DFT results

| crystal | space group | functional | G0W0 band narrowing at the Fermi level (r2SCAN starting point) [%] | width of the occupied bands in r²SCAN-based single-shot GW [eV] | Fermi-level renormalisation factor Z from single-shot GW on r²SCAN |
|---|---|---|---|---|---|
| CaIn5O8 | R-3m, rhombohedral | G₀W₀@r2SCAN | -6 | 2.68 | 0.642 |
| rutile TaO2 | P4_2/mnm, tetragonal | G₀W₀@r2SCAN | 0.00 | 1.98 | 0.652 |